First-principles data

r2SCAN+D3(BJ) predicts that trigonal SnTaVS₆ in P3̄1m (remark: not the ground state) has a net magnetic moment of 1.21 μB per formula unit. PBE+U gives Cs2Mn3PbF12 in R-3m (remark: another spin order may be lower) a total spin moment of 13.00 μB per formula unit. r2SCAN meta-GGA predicts that monoclinic Cs₄Ag₂Te₃ in C2/c has a net moment per formula unit of 0.00 μB. r2SCAN meta-GGA gives tetragonal SmInSn₂ in P4/mmm (remark: 4f moments left out) a magnetic moment of 0.00 μB per formula unit. r2SCAN meta-GGA predicts that tetragonal ScFePt₂ in I4/mmm has a net magnetic moment of 3.11 μB per formula unit. r2SCAN meta-GGA gives triclinic K₂H₂TeO₅ in P1̄ a net magnetic moment of 0.00 μB/formula unit. r2SCAN meta-GGA gives tetragonal Mn₂InN in P4/nmm a magnetic moment of 0.00 μB per formula unit. rMS-RPBEl gives orthorhombic TiCu in Pmma a magnetic moment of 0.87 μB/formula unit. rev-vdW-DF2 gives trigonal CdGa₂I₂Br₆ in P3̄ a total magnetic moment of 0.00 μB/formula unit. r2SCAN meta-GGA gives tetragonal GdPd₆Bi in P4/mmm a magnetic moment per formula unit of 0.00 μB. r2SCAN meta-GGA gives monoclinic OsNbO₄ in P2₁ a total magnetic moment of 0.00 μB/formula unit. DFT (PBEsol) gives trigonal Co₂NBr in P3m1 (remark: doubtful; another spin order may be lower) a total magnetic moment per formula unit of 1.10 μB. r2SCAN meta-GGA predicts that tetragonal NiPdH₂ in I4₁/amd has a total spin moment of 0.00 μB/formula unit. r2SCAN+rVV10 predicts that Pb2PaO4I in P4/mmm has a total spin moment per formula unit of 0.00 μB. MS2 predicts that hexagonal SrPd₂Zn₃ in P6/mmm has a magnetic moment per formula unit of 0.00 μB. HSE06 hybrid DFT predicts that orthorhombic Fe₂Co₂SiGe in Pmn2₁ (remark: another spin order may be lower) has a total magnetic moment of 8.61 μB per formula unit. DFT (PBEsol) predicts that orthorhombic Sc₂ZrN₃ in Immm has a magnetic moment per formula unit of 0.00 μB. r2SCAN+rVV10 predicts that tetragonal Ag₂BeGeTe₄ in I4̄ has a total spin moment of 0.00 μB/formula unit. r2SCAN meta-GGA predicts that triclinic Ni₂RuWRe₂O₁₁F in P1̄ has a net magnetic moment of 0.00 μB per formula unit. DFT (PBEsol) gives Fe6CoPt in P4/mmm a magnetic moment of 18.37 μB/formula unit. r2SCAN meta-GGA gives tetragonal VFeN₂ in P4̄m2 (remark: another spin order may be lower) a total spin moment of 3.09 μB/formula unit. HSEsol predicts that grattarolaite (Fe₃PO₇) (remark: not the ground state) has a net moment of 15.00 μB/formula unit. r2SCAN+rVV10 gives MnPtSe4 in C2/m (remark: not the ground state) a total spin moment of 3.05 μB/formula unit. HSE12s predicts that rhombohedral CrNbCN in R3m (remark: another spin order may be lower) has a total spin moment of 2.0 μB per formula unit.